First-principles data

Crystal; Symmetry; Theory; Result
TbPtCdIn4; P4/mmm; r²SCAN; "unit cell volume 160.4 Å³; number of atoms in the cell 7"
In₂Ga₅As₇; R3m; PET-OMat-S+D3(BJ) (machine-learned potential); "unit cell volume (hexagonal axes) 1031 Å³; number of formula units Z 3; volume per atom 24.54 Å³"
CoSi₄; I4/mmm; GGA-PBEsol; "unit cell volume (Z = 2) 138.4 Å³; volume per atom 13.84 Å³"
CaMgBiH; P4/nmm; rSCAN; unit cell volume (8 atoms) 176.6 Å³
LuWN3; C2/m; HSE06; "unit cell volume 278.3 Å³; number of formula units Z 4; volume per atom 13.92 Å³"
Co2FeIn; Immm; GGA-PBEsol; unit cell volume (8 atoms) 101.9 Å³
RbLaO₂; R3̄m; HSE06; "unit cell volume (hexagonal axes) 237.0 Å³; number of atoms in the cell 12"
Li₂Sn₂Te₃; R3̄m; r2SCAN+rVV10; "unit cell volume (hexagonal axes) 596.2 Å³; number of formula units Z 3; volume per atom 28.39 Å³"
AlBNP; P3m1; LDA; "unit cell volume 50.38 Å³; number of formula units Z 1"
TiMo4AlC2; P-6m2; r2SCAN+SOC; unit cell volume (8 atoms) 107.9 Å³
Sc3Os3Ge2Si; P-62m; r²SCAN; "unit cell volume (Z = 1) 141.1 Å³; volume per atom 15.68 Å³"
BeSnN₂; Pna2₁; r²SCAN; "unit cell volume (Z = 4) 175.0 Å³; volume per atom 10.94 Å³"
NbP₄O₁₂; Pbcn; r²SCAN; "unit cell volume (68 atoms) 947.9 Å³; volume per atom 13.94 Å³"
TiCo₂Pd; P4mm; GGA-PBE; "unit cell volume 53.20 Å³; number of atoms in the cell 4; volume per atom 13.30 Å³"
HfTaMo₂; P4/mmm; HISS+SOC; unit cell volume (Z = 1) 69.25 Å³
Zr₂IrSn; Pnma; r²SCAN; unit cell volume (Z = 4) 351.7 Å³
RhAg2; I4/mmm; HSE06; unit cell volume (Z = 2) 98.56 Å³
MgSc₂In; C2/m; r²SCAN; "unit cell volume 179.5 Å³; number of formula units Z 2"
TiPt₂Se₆; P3̄m1; PBE+D3(BJ); "unit cell volume (9 atoms) 184.4 Å³; volume per atom 20.49 Å³"
Sc₂GeSe; R3̄m; r²SCAN; "unit cell volume (hexagonal axes) 250.8 Å³; number of formula units Z 3"
BiInTe₃; P2₁/m; r2SCAN+rVV10; "unit cell volume (Z = 2) 390.5 Å³; volume per atom 39.05 Å³"
Sr₃CaSO₃; Pm3̄m; rSCAN; unit cell volume (8 atoms) 156.7 Å³
HfZrO₄; I4₁/a; GGA-PBEsol; "unit cell volume 263.2 Å³; number of atoms in the cell 24"
Sc₆P₂As₃Sb; C2/m; PET-OMat-S (machine-learned potential); "unit cell volume (24 atoms) 500.1 Å³; volume per atom 20.84 Å³"